With r²SCAN, we obtain for Zn17In2 (space group R-3m, no. 166) a nearest-neighbour spacing d(Zn–Zn) of 2.50 Å and a shortest Zn–In distance of 3.00 Å.

With r²SCAN, we obtain for La2Cu2Sn3 (space group Cmcm, no. 63) (remark: metallic, and in good metals electrons carry most of the heat) a Pugh's ductility index (B/G) of 1.61, a longitudinal acoustic velocity of 4.23 km s⁻¹, a transverse sound velocity of 2.46 km s⁻¹, an average elastic wave velocity vm of 2.73 km s⁻¹, a θD of 281 K and a κ_min of 0.61 W/m·K.

With HSE06, we obtain for tetragonal CsAuCl3 perovskite a theoretical min. direct gap of 1.90 eV.

Calculations on Mg17Sb4Te11 (space group Imm2, no. 44) with the study of doping limits (r²SCAN+rVV10, against HSE06's band edges) yield a Fermi-level limit for hole doping, measured upward from the top of the valence band of 0.78 eV, an n-type dopability limit below the conduction-band minimum (CBM) of 1.00 eV and a minimum of the electron and hole doping limits of 0.78 eV.

Calculations on a europium atom occupying a cadmium lattice site in stannite Cu2CdSnS4 (space group I-42m, no. 121) (in the growth environment that most promotes this defect) with r²SCAN with HSE06 band edges yield a defect formation energy at mid-gap of 1.08 eV.

Calculations on keutschite (AgCu2AsS4) with HSE06+SOC yield a Seebeck coefficient at zero doping and T = 600 K of -215 uV/K and a Seebeck coefficient at zero doping and T = 900 K of -29 uV/K.

With r²SCAN, we obtain for a neutral nickel vacancy defect in Ni3AgIn2 (space group P-6m2, no. 187) (36-atom supercell, referenced to the pure elements) an energy of formation of 0.94 eV.

Calculations on MnHfSe4 (space group P2/m, no. 10) with r²SCAN+rVV10 yield a u_rms(Se) along a at 298 K of 0.096 Å, an RMS atomic displacement (Se, b axis, 298 K) of 0.092 Å and an rms displacement of Se along c at 298 K of 0.104 Å.

With r²SCAN, we obtain for NbW5Mo4 (space group P4/mmm, no. 123) a maximum ρλ over the transport axes of 10.8 ×10⁻¹⁶ Ω m².

With BLYP, we obtain for CoN (space group F-43m, no. 216) (biaxially strained by -1% in the (110) plane) a DOS within ~0.2 eV of EF of 0.776 states/eV per atom, a mean carrier speed at the Fermi energy of 4.691 10⁵ m/s, an energy relative to the unstrained structure of 1.555 meV/atom and an average in-plane stress (σxx + σyy)/2 (tensile > 0) of -2.538 GPa.

Calculations on CsHg2PuCl8 (space group P-1, no. 2) with r²SCAN+rVV10 shifted to the HSE06 gap yield a long-wavelength refractive index of 1.79, an electronic part of the relative permittivity (εel) of 3.20, a RI at 589 nm of 1.83, a long-wavelength refractive-index anisotropy of 0.146, a birefringence (λ = 589 nm) of 0.158 and an Abbe value of 27.

Calculations on SmRhP (space group I4_1md, no. 109) with HSE06 yield a DOS within ~0.2 eV of EF of 0.403 states/eV per atom, a spin polarization near EF of 9.10 % and a highest spin moment of any atom of 5.145 Bohr magnetons.

Calculations on a (112)-oriented surface of Ba2MgAl7 (space group P-4m2, no. 115) with r²SCAN+rVV10 yield a work function Φ of 3.57 eV.

Calculations on Zr3Rh2AuAl3 (space group P-62m) with r²SCAN (remark: metallic, and in good metals electrons carry most of the heat) yield an electronic thermal conductivity from the Wiedemann–Franz law at room temperature of 24 W/m·K, a Pugh's ductility index (B/G) of 2.19, a longitudinal acoustic velocity of 5.60 km s⁻¹, a transverse sound velocity of 2.98 km s⁻¹, an average elastic wave velocity vm of 3.33 km s⁻¹, a θD of 381 K and a κ_min of 0.95 W/m·K.

With HSE06+SOC, we obtain for electrons in the conduction band of rock salt KBr a peak relaxation-time-normalized power factor at room temperature of 2.5 ×10¹⁰ W/(m K² s), a peak relaxation-time-normalized power factor at 600 K of 7.1 ×10¹⁰ W/(m K² s) and a peak relaxation-time-normalized power factor at 900 K of 13 ×10¹⁰ W/(m K² s).

Calculations on cobalt vacancy (v_Co) diffusion in alpha-Co2SiO4 (ion charge: 2, path: the easiest that leads in all three directions) with r²SCAN+U on a learned potential's paths yield a migration barrier Em for 3D percolation of 1.27 eV.